Simulation summary

* ordered Mg0.5Zn0.5Se in Pmn2_1: r2SCAN+rVV10 convex hull distance ΔE_hull 27 meV atom⁻¹, cohesive energy 3.35 eV per atom, crystal density 4.25 g/cc
* C2H2AgClN2S2 in P2_12_12_1: r2SCAN+rVV10 energy of exfoliation 19.7 meV Å⁻², E_exf 32 meV atom⁻¹, monolayer E_vac − E_VBM 6.04 eV, electron affinity of the monolayer 3.54 eV